DFT results

| Crystal | Symmetry | System | Theory | Result |
|---|---|---|---|---|
| K₂Tl₂V₂O₇ | P3̄m1 | N incorporated on the O sublattice (N_O) | the study of a defect (r2SCAN, against HSE06's band edges, with one trapped carrier's self-interaction removed) | E_form (mid-gap Fermi level, growth conditions favoring the defect) 1.89 eV |
| Rb₂MgSiS₄ | Fddd | - | r2SCAN+rVV10 | volume 28.3 A^3/atom |
| V₂NS | P6₃/mmc | - | r2SCAN | total magnetic moment per atom 0.00 Bohr magnetons per atom |
| Ra₂MgRuO₆ | Fm3̄m | - | r2SCAN | EFG Vzz (Ra) -6.72 ×10²¹ V/m²; ηQ(Ra) 0.00; EFG Vzz (Mg) -0.04 ×10²¹ V/m²; ηQ(Mg) 0.00; Mg quadrupolar coupling constant CQ (absolute value) 0.196 MHz; Mg NQR frequency ν_NQR (highest line) 0.059 MHz |
| FrInTe2 | P63/mmc | - | HSE06 | frequency of the lowest Γ-point optical mode (negative values denote imaginary frequencies) 23.39 cm⁻¹ |
| TiNi₂Pd₃ | Cmmm | - | r2SCAN | Ti magnetic moment -0.14 μB; Ni magnetic moment 0.51 μB |
| BaHfSi₃O₉ | P6̄c2 | missing O atom (V_O), site 6k at 0.42 0.28 0.25 | r2SCAN with HSE06 band edges | transition level (+2/0) above Ev 2.64 eV; transition level (+2/0) below Ec 3.84 eV; acceptor level (0/−1) above Ev 6.11 eV; acceptor level (0/−1) below Ec 0.37 eV |
| KUSbO₆ | Ima2 | 121Sb nuclear gamma resonance (NGR) spectrum | r2SCAN | isomer shift (IS) at the Sb site relative to InSb 8.29 mm/s; antimony nuclear quadrupole coupling e²Qq 1.16 mm/s; EFG Vzz (Sb) -2.65 ×10²¹ V/m²; ηQ(Sb) 0.46 |